According to r²SCAN+U, KFeMo₂O₈ [P-3m1] has a K 3p electron count per atom (filled states) of 6.0, a band center ε_3p − E_VBM of occupied K states of -10.79 eV, a Fe 3d electron count per atom (filled states) of 5.5, a band center ε_3d − E_VBM of occupied Fe states of -5.40 eV, a Mo 4d electron count per atom (filled states) of 3.4 and a band center ε_4d − E_VBM of occupied Mo states of -3.43 eV.

According to r²SCAN+rVV10 shifted to the HSE06 gap, KSrTbBr₆ [P-31c] (remark: 4f levels left out) has a photon energy hν at the 1 per micron onset of direct absorption of 5.78 eV, a computed onset energy in excess of the band gap E_g of 0.12 eV, a photon energy hν at the 10 per micron onset of direct absorption of 5.84 eV, an optical absorption coefficient for vertical transitions at a wavelength of 589 nm of 0.00 per μm and an ideal solar cell efficiency η (thickness L = 0.5 μm, direct absorption) of 0.0 %.

At the r2SCAN level, Fe₂CoAl [Immm] shows a formation enthalpy of -0.2 eV/atom.

According to PBEsol, Cd₃Mg₃S₂Te₄ [P3m1] has an electron band mass of 0.15 m_0.

At the r²SCAN+rVV10 level, AgHgTeI [R3m] shows a V_zz at the Ag nucleus of -3.86 ×10²¹ V/m², an electric field gradient asymmetry η at the silver nucleus of 0.00, a V_zz at the Te nucleus of -22.8 ×10²¹ V/m², an electric field gradient asymmetry η at the tellurium nucleus of 0.00, a V_zz at the I nucleus of 5.05 ×10²¹ V/m² and an electric field gradient asymmetry η at the iodine nucleus of 0.00.

According to r²SCAN+rVV10 shifted to the HSE06 gap, CePtCl₆ [C2/m] has a refractive index n_b at 589 nm of 2.12, a refractive index at 589 nm at 3° to the c axis of 2.52 and a RI at 589 nm (almost normal to the bc plane) of 2.93.

According to r²SCAN+rVV10 shifted to the HSE06 gap, CsTaS3 [Pnma] has a n (E ∥ a, λ = 589 nm) of 2.92, a refractive index n_b at 589 nm of 2.54 and a n_c(589 nm) of 2.51.

At the r2SCAN level, Ni₂IrPt₂ [R-3m] shows a K_0 of 259 GPa.

At the r²SCAN+rVV10 level, AlTiS₃ [I4₁/amd] (remark: the magnetic order is undecided) shows a highest magnetic moment on any atom of 0.70 Bohr magnetons, a net magnetization of 0.00 T, a magnitude of the spin polarization at the Fermi level of 0.00 % and an energetic preference for ferromagnetism over the lowest-lying alternative ordering of -4 meV per magnetic atom.

At the LC-ωPBE level, Cu6SnMoS8 [F-43m] (at 8 GPa) shows a computed E_gap of 6.3 eV.

At the HISS+SOC level, Hf₃TiO₈ [I-42m] shows a computed E_gap of 6.1 eV.

According to r2SCAN, Ba2In3Sn [Cm] has an elastic constant C44 of 25.7 GPa, an elastic constant C55 of 15.3 GPa, an elastic constant C66 of 21.6 GPa, an elastic constant C15 of -7.2 GPa, an elastic constant C25 of 8.0 GPa and an elastic constant C35 of -7.0 GPa.

At the r2SCAN level, CaZrRh₂ [P4/mmm] shows an average net Bader charge per Ca atom of 1.29 e, an average net Bader charge per Zr atom of 1.65 e and an average net Bader charge per Rh atom of -1.47 e.

According to r²SCAN+U, RbBa2Cr2F11 [I4/mmm] has a minimum Cr–F interatomic distance of 1.90 Å, a minimum Ba–F interatomic distance of 2.77 Å and a minimum Rb–F interatomic distance of 3.05 Å.

At the r²SCAN+rVV10 level, NaTl₂SrBr₅ [Cmc2₁] shows a magnitude of the Sr quadrupole coupling constant of 15.5 MHz and a maximum strontium nuclear quadrupole resonance (NQR) frequency of 2.57 MHz.

At the r²SCAN+rVV10 level, CsRbBr₂Cl₄ [R-3m] shows a hole eff. mass (directional harmonic avg.) of 1.900 m_0.

At the r2SCAN level, perovskite sodium antimonate [Pnma] shows a V_zz at the Na nucleus of -0.84 ×10²¹ V/m², an electric field gradient asymmetry η at the sodium nucleus of 0.38, a magnitude of the Na quadrupole coupling constant of 2.10 MHz, a maximum sodium nuclear quadrupole resonance (NQR) frequency of 1.08 MHz, a V_zz at the Sb nucleus of -1.29 ×10²¹ V/m² and an electric field gradient asymmetry η at the antimony nucleus of 0.90.

According to r²SCAN+rVV10, the (312) surface of P2O3F4 [Cmcm] (remark: perhaps lowered by a distortion) has an E_surf of 0.1 J m⁻².

According to HSE06, Tl₂Pt₂O₇ [Fd-3m] has a computed E_g^dir of 1.93 eV, a computed E_gap with SO coupling of 1.70 eV and a computed minimum direct band gap with spin-orbit coupling of 1.70 eV.

According to vdW-DF-cx, Mn₄PtPdNi₂ [Cmmm] (at 10 GPa) has a computed E_gap of 0.0 eV.

At the r²SCAN+D4 level, SbSiTe3 [R-3] shows a K_0 of 23 GPa.

At the DD-RSH-CAM level, Ga on Ge's site in α-GeSe [Pnma] shows an emission bandwidth at 300 K for electron capture by a center of charge 0 of 0.33 eV.

According to r²SCAN+rVV10 shifted to the HSE06 gap, CdI2-type hafnium diselenide has a computed onset energy in excess of the band gap E_g of 1.10 eV, a photon energy hν at the 10 per micron onset of direct absorption of 2.32 eV, an optical absorption coefficient for vertical transitions at a wavelength of 589 nm of 0.00 per μm and an ideal solar cell efficiency η (thickness L = 0.5 μm, direct absorption) of 7.3 %.

At the r2SCAN level, Zr₁₀IrSb₅ [I422] shows a Zr 4d electron count per atom (filled states) of 3.2, a barycentre of the filled part of the Zr 4d band referenced to the Fermi energy of -1.84 eV, an Ir 5d electron count per atom (filled states) of 7.9, a barycentre of the filled part of the Ir 5d band referenced to the Fermi energy of -3.10 eV, a Sb 5s electron count per atom (filled states) of 1.4 and a barycentre of the filled part of the Sb 5s band referenced to the Fermi energy of -10.36 eV.